First-principles data

rev-vdW-DF2 run on trigonal Al1 Ga2 In1 Se4 (P3m1) finished: conventional cell volume = 209.7 Å³, number of atoms in the cell = 8
LDA run on rock-salt BaO (Fm-3m) finished: conventional cell volume (Z = 4) = 162.6 Å³
PW91 run on hexagonal ZnTe (P63mc) finished: conventional cell volume = 116.7 Å³, number of atoms in the cell = 4
rigid-ion Morse (force field) run on tetragonal Ca1 O6 Sr1 Ti2 (P4/mmm) finished: conventional cell volume = 117.3 Å³, number of formula units Z = 1, volume per atom = 11.73 Å³